Simulation summary

Ni2CuO4 in C2/c / r²SCAN+U (remark: not an altermagnet) / spin polarisation of a current along its best direction: 0.00 % / largest altermagnetic splitting: 0.00 eV / mean altermagnetic splitting: 0.000 eV